Computed values

Formula, Space group, System, Functional, Result
tetragonal MgNi₄Zn₈, I4/mmm, -, r2SCAN, mean Bader charge on magnesium atoms 1.61 e; mean Bader charge on nickel atoms -0.44 e; mean Bader charge on zinc atoms 0.02 e
Sr5(BO3)3F, Pnma, -, r2SCAN shifted to the HSE06 gap, refractive index at 589 nm for light polarized along a 1.68; refractive index along the b axis at 589 nm 1.68; refractive index n in the crystallographic c direction at λ = 589 nm 1.69
rhombohedral Cd₄Te₃Se, R3m, at 300 K, r2SCAN+rVV10, phonon frequency at which cumulative κ_lat reaches 50% of the total 25 cm-1; phonon frequency at which cumulative κ_lat reaches 90% of the total 58 cm-1
tetragonal CaMnRhAs₂, I4̄m2, -, r2SCAN, average on-site plus induced spin moment μs per Mn 3.82 μB
tetragonal TaFeCo₂, P4/mmm, -, r2SCAN, net magnetization 0.68 T; P(EF) -93 %
pyrophyllite dehydroxylate (Al₂Si₄O₁₁), -, at 300 K, r2SCAN+rVV10, median heat-carrier speed 3.9 km s⁻¹
Ba3GeO4, Pmn21, -, "Meep, on r2SCAN with the gap of HSE06", efficiency of one zone of a flat lens at a wavelength of 633 nm 28.8 %
RbNaUCl6, P-31c, -, r2SCAN+U, separation of the two highest valence bands in the VBM spin channel 0.00 eV; energy distance to the opposite-spin VBM 1.57 eV